First-principles data

chalcopyrite zinc germanium dinitride | r²SCAN | average on-site force constant of Zn: 166 N/m | average on-site force constant of Ge: 445 N/m | average on-site force constant of N: 314 N/m